Computed values

Compound; Space group; Theory; Optical reflectivity R at 450 nm [%]; Optical reflectivity R at 550 nm [%]; Optical reflectivity R at 633 nm [%]; Optical reflectivity R at 650 nm [%]
Pt₂Zr; Pnma, #62; DFT-r2SCAN; 47; 50; 54; 55